First-principles data

CoMoF6 (R-3) by MVS (remark: not the ground state) -> net magnetic moment 0.62 μB/atom
BaYb2CuO5 (Pnma) by r²SCAN+D4 -> net magnetic moment 0.11 μB/atom